Simulation summary

Formula, Symmetry, Functional, Remark, Result
C₁₄H₁₂CoN₄O₂, "C2/c, no. 15", r2SCAN+rVV10, -, mean Bader charge (Co) 1.33 e; mean Bader charge (C) 0.44 e; mean Bader charge (O) -1.27 e; mean Bader charge (N) -1.45 e; mean Bader charge (H) 0.07 e
Y15TiO16(O2)8, Cm, DFT (r2SCAN), the magnetic order is undecided, largest atomic moment 0.70 μB; magnetisation 0.02 T; lead of parallel spins over the best other order 0.0 meV per magnetic atom
O5 S2 Ti2 Y2, "I4/mmm, no. 139", r2SCAN shifted to the HSE06 gap, -, calculated onset above band gap 0.84 eV; onset of direct absorption at 10 per μm 3.60 eV; direct absorption at 589 nm 0.030 per μm; efficiency of an ideal solar cell 0.5 μm thick by direct absorption 5.6 %
"cubic GaP(100)/tetragonal ZnGeAs₂(100) stack, fit 3", -, r2SCAN+rVV10, not checked against measurements, valence offset (film less substrate) -0.56 eV; conduction offset (film less substrate) 0.63 eV
ScCoRuAl, F-43m, DFT (r2SCAN), -, states at the Fermi level 0.92 per eV per atom
La1 Mg1 Sn2, "P4/mmm, no. 123", DFT (r2SCAN), doubtful, mean Fermi velocity 6.504 10⁵ m/s
Au1 Ga1 Ni2, "P4/mmm, no. 123", DFT (r2SCAN), -, mean Bader basin volume (Ni) 11.3 Å³; mean Bader basin volume (Au) 17.6 Å³; mean Bader basin volume (Ga) 11.5 Å³
Nd2Ir2O7, Fd-3m, DFT (r2SCAN), -, bulk modulus 208 GPa
orthorhombic Ba₂ZnSb₂(010) covered by rutile IrO₂(110), -, r2SCAN+rVV10, -, shortest distance across 2.23 Å; interface dipole 3.43 eV
Ce1 K2 O3, "C2/m, no. 12", r2SCAN+SOC, -, valence spin splitting 0.00 meV; valence spin splitting coefficient α 0.00 eV Å; conduction spin splitting 0.00 meV; conduction spin splitting coefficient α 0.00 eV Å
monoclinic PbTeO₃, -, DFT (r2SCAN), -, bulk modulus 22 GPa
RhSn4, I41/acd, DFT (r2SCAN), -, states at the Fermi level per eV per atom of its element (Rh 4d) 0.25; states at the Fermi level per eV per atom of its element (Sn 5s) 0.072; states at the Fermi level per eV per atom of its element (Sn 5p) 0.29